Computed values

Within r²SCAN, ScLi2SbO (P4/mmm) is found to have a calculated band-gap energy of 0.00 eV.
Within MACE-MPA-0+D3(BJ) (machine-learned potential), Sc2S3 (C2/m) is found to have a lowest optical phonon frequency at Γ (imaginary shown as negative) of 80.92 cm^-1.